Computed values

* ordered PtGe0.5Si0.5 (Pmn21, no. 31): GGA-PBE cell volume (8 atoms) 128.5 Å³